Calculated properties

At the r²SCAN level, Mn3Ru (Immm) shows a formation energy per atom of -0.14 eV/atom.
At the r²SCAN level, NaClO4·H2O (C2/c) shows a Na phonon band center of 183 cm⁻¹, a H phonon band center of 1681 cm⁻¹, a Cl phonon band center of 653 cm⁻¹ and an O phonon band center of 455 cm⁻¹.